Calculated properties

* ReGa (space group P4/nmm): PBE unit cell volume (Z = 2) 58.60 Å³, volume per atom 14.65 Å³
* K3Sb (space group P63/mmc): r2SCAN conventional cell volume 344.4 Å³, number of atoms in the cell 8
* hexagonal NbWS4 (space group No. 187): rev-vdW-DF2 unit cell volume 111.4 Å³, number of atoms in the cell 6
* Lu2Mn3Al (space group R-3m): r2SCAN volume of the unit cell (hexagonal axes) 341.3 Å³, number of atoms in the cell 18, volume per atom 18.96 Å³
* Bi7O5F11 (space group C2): r2SCAN volume of the unit cell 685.4 Å³, number of atoms in the cell 46
* tetragonal PbSn3Ag4Ba2 (space group No. 115): GAM unit cell volume 304.9 Å³, number of atoms in the cell 10
* Sr4Fe4O11 (space group Cmmm): r2SCAN+U volume of the conventional unit cell (Z = 2) 463.2 Å³
* tetragonal CeNbO4 (cerium niobate) (space group No. 88): PBE unit cell volume (Z = 4) 337.0 Å³
* ZnLa3O (space group Pm-3m): HSE06 unit cell volume (5 atoms) 127.5 Å³
* Ag3Cu3Sn2 (space group Pm): SevenNet-0 (machine-learned potential) unit cell volume 135.8 Å³, number of atoms in the cell 8
* rhombohedral HgCdS2 (space group No. 160): Stillinger-Weber (force field) conventional cell volume (hexagonal axes) 299.8 Å³, number of formula units Z 3, volume per atom 24.98 Å³
* tetragonal Cu8Ru (space group No. 139): r2SCAN unit cell volume (18 atoms) 211.7 Å³